According to r2SCAN, the (100) facet of ordered GaAs0.8Sb0.2 [I-4m2, #119] (thickness t = 6.1 Å) has a calculated Eg (direct) of 0.651 eV.
According to HISS, the (11-20) facet of 2H-CuYO2 (thickness t = 8.8 Å) has a calculated Eg (direct) of 3.861 eV.